Calculated properties

C14H10N4O3 [P-1] by r2SCAN+rVV10 -> volume 9.4 Å³/atom